DFT results

When hR24-B₃W is calculated with PET-OMat-S (machine-learned potential), the conventional cell volume (hexagonal axes, Z = 6) is 221.8 Å³.
We ran GGA-PBEsol on Cd₅SSe₂Te₂ (space group Imm2) and found that its conventional cell volume (20 atoms) is 594.0 Å³.